Computed values

Q: What does HSE06 give for trigonal PbMg2Cl6 (P-31m)?
A: The calculated minimum direct energy gap is 5.31 eV, the calculated band gap including spin-orbit coupling is 4.24 eV and the calculated lowest direct energy gap with spin–orbit effects is 4.24 eV.

Task: estimate the r²SCAN+U shifted to the HSE06 gap result for trigonal TlCrMo2O8 (P-3m1).
Answer: ordinary index no at 589 nm (E ⊥ c) 2.06 and refractive index along the c axis at 589 nm 2.05

Task: estimate the r2SCAN result for monoclinic K4AmO4 (C2/m).
Answer: net magnetization 0.33 T

Q: What does r2SCAN give for Ca2Ir3Pb (R-3m)?
A: The density of states within about 0.4 eV of the Fermi energy is 0.807 states/eV per atom.

Q: What does r2SCAN give for a trigonal Li3DySb2(01-11) slab (P-3m1) (Li termination above Li and Sb and, on the other side, Li termination above Sb)?
A: The surface energy γ̄ (mean of top and bottom surfaces) is 0.64 J m-2 and the mean direction-averaged surface stress (tensile positive) is 0.6 N/m.

Task: estimate the SCAN+rVV10 result for Al (R-3m).
Answer: density of states within about 0.2 eV of the Fermi energy 0.395 states/eV per atom and mean Fermi speed 12.85 10⁵ m/s

Q: What does r²SCAN+rVV10 give for monoclinic SnSe5 (C2/m)?
A: The area-normalized exfoliation energy is 19.0 meV Å⁻², the exfoliation energy E_exf is 78 meV/atom and the monolayer IP is 6.07 eV.

Q: What does HSE06 give for monoclinic K4TlInCl6 (C2/m) (+1.5% biaxial strain in the (010) plane, other dimensions held)?
A: The calculated minimum direct band gap is 4.391 eV, the strain energy Es is 1.777 meV/atom and the mean in-plane stress σ∥ (positive = tensile) is 0.561 GPa.

Q: What does r2SCAN give for orthorhombic V12IrSn3 (Pmmm)?
A: The number of electrons in occupied 5p states per Sn atom is 3.2 and the occupied Sn 5p band centre relative to EF is -3.52 eV.

Task: estimate the PBEsol+D3 result for Ba substituting for Sr in SrLa2SnO6 (R-3) (1 in 4) (remark: doubtful: it includes the strain energy of another functional's geometry).
Answer: substitution energy E_sub 0.98 eV

Task: estimate the PBEsol result for tetragonal Sr2CoAuN (P4/mmm) (remark: without LO-TO splitting).
Answer: ω_max(Γ) 811 cm⁻¹

Task: estimate the r2SCAN result for cubic YTaRu2 (Fm-3m).
Answer: ΔHf -0.37 eV/atom

Q: What does r2SCAN give for orthorhombic Ca3Au2Zn3 (Cmcm)?
A: The first-neighbor distance r(Au–Zn) is 2.61 angstrom and the first-neighbor distance r(Ca–Zn) is 3.10 angstrom.

Q: What does r²SCAN with HSE06 band edges give for an interstitial H atom in tetragonal Cu2BeSiSe4 (I-42m) (in the growth that favours it most)?
A: The midgap formation energy is 1.62 eV.

Q: What does r2SCAN give for monoclinic Zn2Si2P3Sb (C2)?
A: The CBM effective mass is 0.30 m_0.

Q: What does r2SCAN give for CaCuP2 (Cmcm) (remark: metallic, and in good metals electrons carry most of the heat)?
A: The B/G is 2.63, the longitudinal wave velocity is 5.72 km/s, the S-wave velocity VS is 2.87 km/s, the mean sound speed is 3.22 km/s, the T_Debye is 370 K and the κph,min is 0.95 W/mK.

Task: estimate the rMS-RPBEl result for cubic perovskite BaNbO3 (at 5 GPa).
Answer: density of states within about 0.2 eV of the Fermi energy 0.242 states/eV per atom

Task: estimate the PET-OMat-S (machine-learned potential) result for infinite-layer LaNiO2 (-1.6% biaxial strain in the (001) plane) (remark: without LO-TO splitting).
Answer: ω_max(Γ) 578 cm⁻¹

Task: estimate the r2SCAN result for triclinic Fe4Ni5Pt3 (P-1).
Answer: net magnetization 1.33 T and spin polarisation at the Fermi level -65 %

Task: estimate the BEEF-vdW result for cubic Fe3Ge (Pm-3m) (-3% uniaxial strain along [111], other dimensions held) (remark: doubtful).
Answer: strain energy Es 11.16 meV/atom

Task: estimate the r²SCAN+rVV10 with HSE06 band edges result for a LaOF(001) [P4/nmm]/YSF(10-10) [P6_3/mmc] junction, lattice match 2.
Answer: VBO (film relative to the substrate) -0.946 eV and CBO (film relative to the substrate) 1.91 eV

Q: What does r2SCAN give for a neutral O vacancy (site 1 of 2) in tetragonal Sr2Ti2O5 (P4/mmm) (36-atom cell)?
A: The average nearest-neighbor outward relaxation at the defect site is 0.077 angstrom and the maximum host-atom displacement is 0.077 angstrom.

Q: What does BEEF-vdW give for La4Sn3PbO4 (I4mm)?
A: The ΔE_mix vs. P4/nmm LaSnO and P4/nmm LaPbO is 1.999 meV/atom.

Task: estimate the r2SCAN result for BaPt2Sn (Pnma).
Answer: Ba-site Vzz -5.57 ×10²¹ V/m², ηQ(Ba) 0.42, magnitude of e²qQ/h at the Ba site 31.8 MHz, highest zero-field quadrupole resonance frequency of the Ba nuclei 16.3 MHz, Sn-site Vzz -10.4 ×10²¹ V/m² and ηQ(Sn) 0.85

Q: What does r2SCAN give for MgTa2O6 (Pmn21) (at 300 K)?
A: The κL is 5.3 W/mK, the isotopically pure lattice thermal conductivity is 5.3 W/mK, the lattice thermal conductivity of a polycrystal with 100 nm grains is 4.2 W/mK, the lattice contribution to the thermal diffusivity is 2.0 mm²/s, the volumetric heat capacity at constant volume is 2.65 MJ/(m³ K) and the anharmonic phonon line width in % of frequency (heat-capacity-weighted average) is 3.0.

Task: estimate the r²SCAN+rVV10 shifted to the HSE06 gap result for Rb2DyHoTe4 (P2/m) (remark: 4f levels left out).
Answer: calculated optical absorption onset relative to Eg 0.94 eV, absorption threshold for vertical transitions at α = 10 μm⁻¹ 2.94 eV, 589 nm absorption coefficient due to k-conserving transitions 0.00 per μm and photovoltaic efficiency limit of a 0.5 μm film from direct optical transitions 3.9 %

Task: estimate the r2SCAN result for tetragonal TaNbPtAu (P4mm).
Answer: Ta-site Vzz 6.33 ×10²¹ V/m², ηQ(Ta) 0.00, magnitude of e²qQ/h at the Ta site 486 MHz, highest zero-field quadrupole resonance frequency of the Ta nuclei 104 MHz, Nb-site Vzz 0.77 ×10²¹ V/m² and ηQ(Nb) 0.00

Q: What does r2SCAN give for LaPd4B (P6/mmm)?
A: The CIELAB lightness L* is 80, the CIE a* is -2, the b* (CIELAB color) is 4 and the C*ab is 5.

Q: What does r2SCAN give for orthorhombic RbNa2BO3 (Pmmn) (at 300 K)?
A: The force from third-order IFCs as % of that from second-order IFCs at classical thermal displacements is 16, the percentage contribution of four-phonon processes to the scattering of heat-carrying phonons is 17 and the off-diagonal contribution to lattice thermal conductivity in percent is 13.

Task: estimate the r²SCAN with HSE06 band edges result for Ni2Ge in contact with ZnSe(110) (remark: this method failed a lab check: a barrier's change between two contacts on one III–V crystal; this method failed a lab check: a barrier's change between two nitrides or other such compounds on Si or Ge).
Answer: Schottky barrier height for electrons 0.69 eV and Schottky barrier height for holes 1.60 eV

Q: What does r²SCAN+SOC give for cubic K2NaIrH6 (Fm-3m)?
A: The SO split-off energy is 0.62 eV, the spin-orbit-induced spin splitting in the valence band is 0.00 meV, the k-linear spin-splitting coefficient of the valence band is 0.00 eV Å, the spin-splitting energy ΔE (CB) is 0.00 meV and the CB spin-splitting coefficient α is 0.00 eV Å.

Task: estimate the r2SCAN result for Li5Ti7O16 (Pnnm).
Answer: largest site-resolved magnetic moment 0.31 μB, net magnetization 0.00 T and energy advantage of parallel spin alignment over the best alternative arrangement -9 meV per magnetic atom